First-principles data

a-La<sub>0.61</sub>Nb<sub>0.39</sub>O<sub>1.89</sub> was studied in r2SCAN+rVV10 (remark: a learned potential made the glass), where its vibrational contribution to the entropy at 300 K equals 2.80 k_B per atom and its ZPE equals 59.8 meV atom⁻¹.

tetragonal trizinc diantimonide (Zn3Sb2) (space group P-42<sub>1</sub>m) was studied in r2SCAN meta-GGA, where its energy above the convex hull equals 10 meV atom⁻¹, its cohesive energy per atom equals 1.95 eV atom⁻¹, its total DOS at the Fermi energy equals 0.05 per eV per atom, its band-structure Sommerfeld coefficient γ<sub>band</sub> equals 0.55 mJ/(mol K²), its crystallographic density D<sub>x</sub> equals 6.27 g/cm^3 and its heat of formation with spin-orbit effects included equals -0.049 eV atom⁻¹. As measured, Zn3Sb2 (orthorhombic) has a density of 6.33 g/cm³. As measured, Zn3Sb2 (phase not stated) has a formation enthalpy of -30.5 kJ/mol, or -0.0632 eV/atom (298 K).

Within r2SCAN meta-GGA, orthorhombic Ag<sub>3</sub>BaMg<sub>2</sub> (space group Cmcm) is found to have an energy above the convex hull of 24 meV atom⁻¹, a cohesive energy per atom of 2.56 eV atom⁻¹, a total DOS at the Fermi energy of 0.49 per eV per atom, a band-structure Sommerfeld coefficient γ<sub>band</sub> of 6.90 mJ/(mol K²) and a crystallographic density D<sub>x</sub> of 5.62 g/cm^3.

Within r2SCAN meta-GGA, Be4Te3Se (space group P-4m2) is found to have a phonon contribution to the entropy (T = 50 K) of 20.8 J/(mol K), a phonon contribution to the entropy (T = 100 K) of 65.6 J/(mol K), a phonon contribution to the entropy (T = 200 K) of 141.6 J/(mol K), a phonon contribution to the entropy (T = 298 K) of 202.4 J/(mol K), a phonon contribution to the entropy (T = 600 K) of 327.2 J/(mol K) and a phonon contribution to the entropy (T = 1000 K) of 425.6 J/(mol K).

Within r2SCAN+rVV10, a-SiZrBO<sub>x</sub>N<sub>y</sub> (Si:Zr:B = 77:15:8, O:N = 45:55) (remark: a learned potential made the glass) is found to have a vibrational contribution to the entropy at 300 K of 1.49 k_B per atom and a ZPE of 104 meV atom⁻¹.

AgCoMnCl6 (space group P-31c) was studied in r2SCAN+U, where its energy above the convex hull equals 26 meV atom⁻¹, its total DOS at the Fermi energy equals 0.31 per eV per atom, its band-structure Sommerfeld coefficient γ<sub>band</sub> equals 6.66 mJ/(mol K²) and its crystallographic density D<sub>x</sub> equals 3.66 g/cm^3.

hexagonal Au<sub>3</sub>MgPd<sub>3</sub> (space group P6<sub>3</sub>/m) was studied in r2SCAN meta-GGA, where its energy above the convex hull equals 41 meV atom⁻¹, its cohesive energy per atom equals 3.79 eV atom⁻¹, its total DOS at the Fermi energy equals 0.31 per eV per atom, its band-structure Sommerfeld coefficient γ<sub>band</sub> equals 5.18 mJ/(mol K²), its crystallographic density D<sub>x</sub> equals 13.62 g/cm^3 and its heat of formation with spin-orbit effects included equals -0.330 eV atom⁻¹.

Within r2SCAN meta-GGA, amorphous Fe<sub>0.748</sub>Co<sub>0.05</sub>Nb<sub>0.02</sub>Ag<sub>0.002</sub>B<sub>0.18</sub> alloy (remark: a learned potential made the glass) is found to have a vibrational contribution to the entropy at 300 K of 3.04 k_B per atom and a ZPE of 47.2 meV atom⁻¹.

Within PBEsol+DMFT, WFe₂AuN (space group P4/mmm) (in the CrFe₂AuN lattice) is found to have a γ of 38.350 mJ/(mol K²).

Within r2SCAN meta-GGA, orthorhombic In<sub>3</sub>Sc<sub>2</sub>Y<sub>3</sub> (space group Immm) is found to have an energy above the convex hull of 79 meV atom⁻¹, a cohesive energy per atom of 3.92 eV atom⁻¹, a total DOS at the Fermi energy of 0.83 per eV per atom, a band-structure Sommerfeld coefficient γ<sub>band</sub> of 15.60 mJ/(mol K²) and a crystallographic density D<sub>x</sub> of 5.55 g/cm^3.

orthorhombic GeS<sub>4</sub>Th<sub>5</sub> (space group Immm) was studied in r2SCAN meta-GGA, where its energy above the convex hull equals 6 meV atom⁻¹, its cohesive energy per atom equals 6.36 eV atom⁻¹, its total DOS at the Fermi energy equals 0.58 per eV per atom, its band-structure Sommerfeld coefficient γ<sub>band</sub> equals 13.8 mJ/(mol K²), its crystallographic density D<sub>x</sub> equals 9.25 g/cm^3 and its heat of formation with spin-orbit effects included equals -1.813 eV atom⁻¹.

monoclinic N<sub>4</sub>NbSc<sub>2</sub>Ti (space group P2/m) was studied in r2SCAN meta-GGA, where its energy above the convex hull equals 72 meV atom⁻¹, its cohesive energy per atom equals 6.69 eV atom⁻¹, its total DOS at the Fermi energy equals 0.36 per eV per atom, its band-structure Sommerfeld coefficient γ<sub>band</sub> equals 6.80 mJ/(mol K²) and its crystallographic density D<sub>x</sub> equals 5.61 g/cm^3.

orthorhombic NbNiPd (space group Pmmn) was studied in r2SCAN meta-GGA, where its energy above the convex hull equals 43 meV atom⁻¹, its cohesive energy per atom equals 5.37 eV atom⁻¹, its total DOS at the Fermi energy equals 0.62 per eV per atom, its band-structure Sommerfeld coefficient γ<sub>band</sub> equals 4.38 mJ/(mol K²) and its crystallographic density D<sub>x</sub> equals 10 g/cm^3.

Within r2SCAN meta-GGA, monoclinic GdKO<sub>12</sub>P<sub>4</sub> (space group C2/c) is found to have a phonon contribution to the entropy (T = 50 K) of 31 J/(mol K), a phonon contribution to the entropy (T = 100 K) of 92 J/(mol K), a phonon contribution to the entropy (T = 200 K) of 214 J/(mol K), a phonon contribution to the entropy (T = 298 K) of 319 J/(mol K), a phonon contribution to the entropy (T = 600 K) of 554 J/(mol K) and a phonon contribution to the entropy (T = 1000 K) of 761 J/(mol K).

tetragonal Ir<sub>2</sub>Zr (space group I4<sub>1</sub>/amd) was studied in r2SCAN meta-GGA, where its energy above the convex hull equals 0.0 meV atom⁻¹, its cohesive energy per atom equals 7.51 eV atom⁻¹, its total DOS at the Fermi energy equals 0.52 per eV per atom, its band-structure Sommerfeld coefficient γ<sub>band</sub> equals 3.69 mJ/(mol K²), its crystallographic density D<sub>x</sub> equals 16.26 g/cm^3 and its heat of formation with spin-orbit effects included equals -0.848 eV atom⁻¹.

tetragonal GaN<sub>2</sub>Ti (space group P4/mmm) was studied in DFT (PBEsol), where its α<sub>V</sub>/3 (300 K) equals 9.837 ppm/°C, its Grüneisen constant γ at 300 K equals 2.026, its isobaric heat capacity at 300 K equals 80.80 J/(mol K) and its third-law entropy at 298.15 K equals 75.08 J/(mol K).